First-principles data

DFT-LDA run on CdMgSSe in R3m, rhombohedral, +1.5% biaxial strain in the (0001) plane, other dimensions held finished: theoretical band gap = 1.07 eV